Computed values

Compound & Space group & Functional & Result \\
\hline
silver gallium oxide & I-42d, #122 & DFT (r2SCAN) & average electronic permittivity ε$_{el}$ 4.95 \\
InGeSe & R-3m, #166 & r²SCAN+rVV10 and r²SCAN & average electronic permittivity ε$_{el}$ 9.54 \\
Ag$_2$MgSnTe$_4$ & I-4, #82 & r²SCAN+rVV10 and r²SCAN & average electronic permittivity ε$_{el}$ 9.39 \\
cubic double perovskite BYNO & - & DFT (r2SCAN) & average electronic permittivity ε$_{el}$ 4.43 \\
Ba$_2$MgBiAs & Cmc2$_1$, #36 & r²SCAN+rVV10 and r²SCAN & average electronic permittivity ε$_{el}$ 9.25 \\
InGaAsP & R3m & r²SCAN+rVV10 and r²SCAN & average electronic permittivity ε$_{el}$ 11.24 \\
ordered MoSe$_{1.5}$S$_{0.5}$ & P-6m2, #187 & r²SCAN+rVV10 and r²SCAN & average electronic permittivity ε$_{el}$ 12.70 \\
beta-yttrium disilicate & C2/m, #12 & DFT (r2SCAN) & average electronic permittivity ε$_{el}$ 3.10; orientationally averaged static dielectric constant ε(0) 8.6; mean energy ⟨ħω⟩ of the polar phonon modes 73 meV; mean phonon energy 56 meV \\
Sr$_2$Sn & Pnma, #62 & DFT (r2SCAN) & average electronic permittivity ε$_{el}$ 13.38 \\